Simulation summary

LiEu2CuSb2 in P-6m2, hexagonal / r2SCAN / cell volume V 152.1 Å³ / number of formula units Z 1
WMo3O8 in R-3, rhombohedral / PBEsol / cell volume V (hexagonal axes) 370.6 Å³ / number of formula units Z 3
Mn4FeCo7Si4 in Amm2, orthorhombic / r2SCAN / cell volume V (Z = 2) 353.9 Å³
Cu2Hg2In2TeS5 in P1, triclinic / PBEsol / cell volume V (12 atoms) 283.3 Å³
ZrTaC2 in P4/mmm / optB88-vdW / cell volume V (4 atoms) 48.30 Å³
Sc3ZrNbSnB8Bi in P3m1, trigonal / r2SCAN / cell volume V (15 atoms) 194.1 Å³
LiTa3O8 in Cm, monoclinic / PBEsol / cell volume V (24 atoms) 319.1 Å³
La2IrTe in R3m, rhombohedral / r2SCAN+rVV10 / cell volume V (hexagonal axes) 362.0 Å³ / number of formula units Z 3
Mg5Te4S in I-4, tetragonal / r2SCAN+rVV10 / cell volume V 616.4 Å³ / number of formula units Z 2
Rb2LiGaF6 in Fm-3m, cubic / LDA / cell volume V 504.0 Å³ / number of formula units Z 4 / volume per atom 12.60 Å³
Y3InTe6 in R3 / r2SCAN / cell volume V (hexagonal axes, Z = 3) 1057 Å³
Cs3Co2Fe3O10 in C2 / r2SCAN+U / cell volume V (Z = 4) 1416 Å³
Al2AsBi in R3m, rhombohedral / PBEsol / cell volume V (hexagonal axes, 12 atoms) 326.4 Å³ / volume per atom 27.20 Å³
MgLu3Rh3Zn2 in Amm2, orthorhombic / PBEsol / cell volume V 325.6 Å³ / number of formula units Z 2
PrAuTe2 in Pbcm, orthorhombic / r2SCAN+rVV10 / cell volume V 459.5 Å³ / number of formula units Z 4
Pb2Ta3S6 in R3m, rhombohedral / vdW-DF-cx / cell volume V (hexagonal axes, Z = 3) 680.5 Å³
V16Si16As15Te in P4mm, tetragonal / r2SCAN / cell volume V (Z = 1) 691.7 Å³
Ba4SiGe3N8 in P-4 / PET-OMAD-S (machine-learned potential) / cell volume V (16 atoms) 245.0 Å³ / volume per atom 15.31 Å³
Pb7SCl12 in R-3, rhombohedral / r2SCAN+rVV10 / cell volume V (hexagonal axes, Z = 3) 1987 Å³ / volume per atom 33.12 Å³
Mg4Cd2SeS5 in P3m1, trigonal / r2SCAN / cell volume V (12 atoms) 289.4 Å³
PtTlPb in P4/mbm, tetragonal / r2SCAN+rVV10 / cell volume V 271.7 Å³ / number of atoms in the cell 12 / volume per atom 22.64 Å³
LiNb2O5 in C2/m / HSE06 / cell volume V (Z = 4) 372.5 Å³
B1 zirconium monocarbide / PBEsol / cell volume V (8 atoms) 101.9 Å³ / volume per atom 12.74 Å³
Hf5Se4 in I4/m, tetragonal / HISS / cell volume V 379.0 Å³ / number of atoms in the cell 18
zinc chromate (ZnCrO4) in I-4, tetragonal / r2SCAN+U / cell volume V 226.7 Å³ / number of formula units Z 2 / volume per atom 18.89 Å³
Pt3Al5 in C2/m, monoclinic / optPBE-vdW / cell volume V (Z = 2) 252.1 Å³
Mg3MnO4 in Cmmm, orthorhombic / r2SCAN+U / cell volume V (16 atoms) 156.0 Å³
TaPd7 in I4/mmm, tetragonal / SevenNet-0 (machine-learned potential) / cell volume V 248.8 Å³ / number of formula units Z 2
Mo2GaC in R3m, rhombohedral / HISS / cell volume V (hexagonal axes, Z = 3) 154.2 Å³
LiIn2Ge2 in I41/amd, tetragonal / PET-OMAD-S (machine-learned potential) / cell volume V (Z = 4) 449.8 Å³
Nb3GaC2 in P63/mmc, hexagonal / r2SCAN+rVV10 / cell volume V 159.1 Å³ / number of formula units Z 2 / volume per atom 13.26 Å³
KTl3Co8S8 in P4/mmm, tetragonal / r2SCAN / cell volume V 374.4 Å³ / number of formula units Z 1